r2SCAN meta-GGA run on GaHf3C [Cmcm, #63] finished: interband ε2 (3 eV) = 11, interband ε2 (5 eV) = 8.8
r2SCAN meta-GGA run on L12-ordered Pt3Cr finished: interband ε2 (3 eV) = 17, interband ε2 (5 eV) = 6.4
r2SCAN meta-GGA run on In2Pd4MgY [R-3m, #166] finished: interband ε2 (3 eV) = 7.2, interband ε2 (5 eV) = 5.6
r2SCAN meta-GGA run on GaPtScGe [Cmc2_1, #36] finished: interband ε2 (0.5 eV) = 37, interband ε2 (0.75 eV) = 22, interband ε2 (1 eV) = 23, interband ε2 (1.25 eV) = 30, interband ε2 (1.5 eV) = 29, interband ε2 (2 eV) = 21